PET-OMAD-S (machine-learned potential) predicts that the (10-10) face of trigonal Y<sub>2</sub>Pt<sub>4</sub>InGa (space group P-3m1) (d<sub>slab</sub> = 7.7 Å) has a surface energy of 1.72 J/m2.

DFT (LDA) gives the (11-20) face of trigonal NaRhS<sub>2</sub> (space group P-3m1) (d<sub>slab</sub> = 9.0 Å) (remark: doubtful: it includes the strain energy of another functional's geometry) a surface energy of 1.20 J/m2.

r2SCAN+rVV10 predicts that the (102) face of tetragonal ZnAl<sub>2</sub>S<sub>4</sub> (space group I-4) has a surface energy of 0.91 J/m2.

DFT-r2SCAN predicts that the (10-12) face of hexagonal ThOsAlH<sub>2</sub> (space group P6<sub>3</sub>/mmc) has a surface energy of 1.27 J/m2.

DFT-r2SCAN predicts that the (110) face of chalcopyrite-type ZnSiP<sub>2</sub> (ZnSiP<sub>2</sub>-terminated, with ZnSiP<sub>2</sub> beneath) has a surface energy of 0.98 J/m2.

r2SCAN+D3(BJ)+SOC predicts that the (100) face of tetragonal MgPd<sub>5</sub>Zn<sub>2</sub> (space group I4/mmm) (d<sub>slab</sub> = 8.2 Å) (remark: doubtful: it includes the strain energy of another functional's geometry) has a surface energy of 1.92 J/m2.

r2SCAN+rVV10 predicts that the (110) surface of Hg3CdSe4 (space group Pmn21) has a surface energy of 0.27 J/m2.

DFT-r2SCAN gives the (0001) face of trigonal Y<sub>7</sub>Cu<sub>2</sub>P<sub>3</sub>S<sub>5</sub> (space group P3m1) a surface energy of 0.65 J/m2.